Compound  Space group  Theory  Result
Zr3Ni6Al2  Im-3m  r2SCAN  unit cell volume (44 atoms) 623.0 Å³; volume per atom 14.16 Å³
Ga2Te3 (gallium telluride)  Cc, No. 9  PET-MAD-S 1.6 (machine-learned potential)  volume of the unit cell (Z = 4) 640.7 Å³
SrCd5 intermetallic  F-43m, No. 216  HSE06  unit cell volume 623.6 Å³; number of formula units Z 4; volume per atom 25.98 Å³
Pt2Cu intermetallic  P63/mmc, No. 194  r2SCAN  unit cell volume (Z = 2) 85.27 Å³
Al5NP3As  Cm, No. 8  PET-OMat-S (machine-learned potential)  cell volume 375.7 Å³; number of formula units Z 2
CdSiAs2  Amm2, No. 38  PET-OMAD-S (machine-learned potential)  cell volume V 781.9 Å³; number of formula units Z 8
PtTe  R-3m  r2SCAN+D4  conventional cell volume (hexagonal axes, 12 atoms) 292.9 Å³
Heusler Ni2TiGa  Fm-3m  PET-OMATPES (a learned potential that was trained on r2SCAN), at its own relaxed structure and not DFT's  volume of the unit cell 198.6 Å³; number of formula units Z 4; volume per atom 12.41 Å³
W3Si4 (tungsten silicide)  I4/mmm, No. 139  HSE06  conventional cell volume 191.5 Å³; number of atoms in the cell 14; volume per atom 13.68 Å³
Te2Se  P63mc, No. 186  vdW-DF-cx  unit cell volume 174.7 Å³; number of atoms in the cell 6; volume per atom 29.11 Å³
Ag2O (silver oxide)  P42/mnm, No. 136  r2SCAN  cell volume V (Z = 2) 94.54 Å³
SiS2  Pa-3, No. 205  rev-vdW-DF2  volume of the conventional unit cell 190.0 Å³; number of atoms in the cell 12